DFT results

CrCaAs₂ [R3̄m] by r²SCAN -> modulus of rigidity 30.7 GPa, tensile modulus 80.5 GPa, transverse contraction ratio 0.31, volumetric mass density 4.86 g cm⁻³, bulk modulus of elasticity 70.9 GPa, universal anisotropic index 3.5
Tl₂TiI₆O₁₈ [R3̄], 300 K by r²SCAN -> median MFP of heat-carrying phonons 14 nm, thermal-conductivity-weighted median phonon group velocity 1.5 km/s, τ_median of heat-conducting phonons 8.6 ps
InTlK₂Cl₈ [I4̄] by PBEsol -> computed energy gap 2.6 eV
FeTaSi₂ [Immm] by r²SCAN -> maximum integrated spin magnetization within an atomic sphere 1.18 μ_B, average spin splitting within 1 eV below the valence band maximum 0.040 eV, mean spin-splitting energy over the first 1 eV of the unoccupied bands 0.056 eV, min E(other magnetic orders) − min E(altermagnetic orders) -0.5 meV per magnetic atom
Fe₂CoCa₂N₃ [Cmm2] by r²SCAN -> volumetric mass density 3.99 g cm⁻³, energy above the convex hull of competing phases 178 meV per atom, atomization energy per atom 4.56 eV/atom, DOS at the Fermi level 0.11 per eV per atom
GaNi₂IrB [P4/mmm] by HSE06 -> V/N 12 Å³ per atom
Nb12InGa3 [Pmmm] by r²SCAN -> imaginary part of the dielectric constant due to interband transitions at 0.5 eV 132, imaginary part of the dielectric constant due to interband transitions at 0.75 eV 62, imaginary part of the dielectric constant due to interband transitions at 1 eV 28, imaginary part of the dielectric constant due to interband transitions at 1.25 eV 31, imaginary part of the dielectric constant due to interband transitions at 1.5 eV 28, imaginary part of the dielectric constant due to interband transitions at 2 eV 27
NiCoYP₂ [I4̄m2] by r²SCAN -> V/N 14 Å³ per atom
Pt₃CoLa₂Si₄ [P4̄m2] by r²SCAN -> single-crystal elastic constant C11 242 GPa, single-crystal elastic constant C12 75.0 GPa, single-crystal elastic constant C13 109 GPa, single-crystal elastic constant C33 218 GPa, single-crystal elastic constant C44 84.3 GPa, single-crystal elastic constant C66 48.3 GPa
Cu₉Ni₂Y₃ [Immm] by r2SCAN, from the optical spectrum -> intraband plasma energy ħω_p 3.81 eV
TaLu₆O₁₂ [R3̄], -2% equibiaxial strain in (0001) by r²SCAN -> relative change in the (0001) interplanar spacing 1.445 %
melt-quenched amorphous S₁₇Sn₉Te₇₄ by r2SCAN+rVV10 (remark: a learned potential made the glass) -> gravimetric density 5.366 g cm⁻³, tensile modulus 20.167 GPa, mean coordination 2.430, average bond length d_avg 2.738 Å, ΔE_form 0.025 eV/atom
hexagonal perovskite Ta₄Ba₅O₁₅, Ba 3d core level, reference: barium, in space group 229 by r²SCAN -> core-electron binding energy (CEBE) measured from the VB top 777.65 eV, ΔBE -2.85 eV, initial-state CLS -4.74 eV, core-level shift due to final-state effects 1.89 eV
K₃CO₃F [R3̄c], Cl incorporated on the O sublattice (Cl(O)), in the growth regime where the defect forms most readily by r2SCAN with HSE06 band edges -> formation energy in the +1 charge state with the Fermi level at the valence band maximum 0.20 eV, formation energy in the 0 charge state with the Fermi level at the valence band maximum 2.90 eV, formation energy in the -1 charge state with the Fermi level at the valence band maximum 6.56 eV
Ca₄As₃ [Pbam], Se incorporated on the As sublattice (Se(As)), site multiplicity 8, Wyckoff letter i, coordinates 0.16, 0.18, 0.23 by HSE06 (remark: further charges may be stable) -> charge-state transition level (0/+) referenced to the VBM 1.03 eV, charge-state transition level (0/+) under the CBM 0.09 eV
ZnCo₃La₆ [P2₁/m] by r²SCAN -> DOS at the Fermi level 0.74 per eV per atom
Rb2BaPbSb2 [Pmc21] by r2SCAN+rVV10 -> electric field gradient Vzz at Ba 11.3 ×10²¹ V/m², (Vxx − Vyy)/Vzz at the Ba site 0.15, size of the Ba NMR quadrupolar coupling CQ 64.6 MHz, position of the highest-frequency peak in the barium NQR spectrum 32.4 MHz, electric field gradient Vzz at Pb -21.4 ×10²¹ V/m², (Vxx − Vyy)/Vzz at the Pb site 0.10
CuFeHf₄P₂ [Pm] by r²SCAN -> single-crystal elastic constant C44 133 GPa, single-crystal elastic constant C55 88.8 GPa, single-crystal elastic constant C66 109 GPa, single-crystal elastic constant C15 -9.7 GPa, single-crystal elastic constant C25 10.9 GPa, single-crystal elastic constant C35 -9.6 GPa
GaZnCuMn [Pmmm] by r²SCAN -> magnetization M 0.0 μB/atom
Cr₂MnSe₄ [C2/m] by r²SCAN -> root-mean-square displacement of Mn along one axis at 298 K 0.105 Å, root-mean-square displacement of Cr along one axis at 298 K 0.081 Å, root-mean-square displacement of Se along one axis at 298 K 0.085 Å
AlGaIn₂S₆ [C2/c] by r²SCAN -> density-of-states mass of conduction electrons 0.57 m_e, conduction-band effective DOS at 300 K 1.1e+19 cm⁻³, energy separation between the two lowest conduction bands 0.00 eV, effective mass of holes 2.1 m_e, hole DOS effective mass 3.1 m_e, Nv at 300 K 1.4e+20 cm⁻³
Y₅AsSe₅ [C2/m] by r2SCAN+rVV10 -> unscreened free-carrier plasma energy ħω_p 3.73 eV, lowest principal unscreened plasma frequency 3.22 eV, lowest plasmon excitation energy 1.58 eV, width of the transparent window on the high-energy side of the plasmon 0.72 eV, solar absorptance of an opaque sample 63 %, luminous transmittance of a 10 nm thick film 85 %
GeSi₁₀C [P3m1], -1% equibiaxial strain in (0001) by PBEsol -> minimum optical phonon frequency ω_min at the Γ point (imaginary modes negative) 63.72 1/cm
NiCa₂Te₄O₁₀Cl₂ [P1̄] by r2SCAN+U -> single-crystal elastic constant C45 2.2 GPa, single-crystal elastic constant C46 5.7 GPa, single-crystal elastic constant C56 4.6 GPa